Computed values

Cd$_{2}$LaLi (Fm$\bar{3}$m) by r2SCAN -> volume of the unit cell 406.4 Å³, number of formula units Z 4
Ta2ReB6 (P-6m2) by PBE -> volume of the unit cell (Z = 1) 86.49 Å³
L12 ZrRh3 (Pm-3m) by revPBE+D3 -> volume of the unit cell 59.08 Å³, number of formula units Z 1
ThRhSb (F-43m) by r2SCAN -> volume of the unit cell (12 atoms) 301.2 Å³, volume per atom 25.10 Å³
La3Cu4Si4 (Immm) by r2SCAN -> volume of the unit cell 426.8 Å³, number of atoms in the cell 22
Al$_{3}$CuMg$_{3}$Si$_{2}$ (P3m1) by r2SCAN -> volume of the unit cell (Z = 1) 168.1 Å³
ZnBaGeSe$_{4}$ (Ama2) by r2SCAN+rVV10 -> volume of the unit cell (Z = 4) 798.8 Å³, volume per atom 28.53 Å³
InAlN$_{2}$ (R$\bar{3}$m) by PBEsol -> volume of the unit cell (hexagonal axes) 127.4 Å³, number of formula units Z 3
Ru3Pt2Ni (C2/m) by r2SCAN -> volume of the unit cell (Z = 2) 164.0 Å³
CdCeNa$_{2}$Se$_{4}$ (P2/m) by r2SCAN+rVV10 -> volume of the unit cell 200.0 Å³, number of atoms in the cell 8, volume per atom 25.00 Å³
Ru$_{4}$NbSc (F$\bar{4}$3m) by r2SCAN -> volume of the unit cell (Z = 4) 377.6 Å³, volume per atom 15.73 Å³
Hf$_{4}$C$_{3}$N (R$\bar{3}$m) by r2SCAN -> volume of the unit cell (hexagonal axes, 24 atoms) 295.2 Å³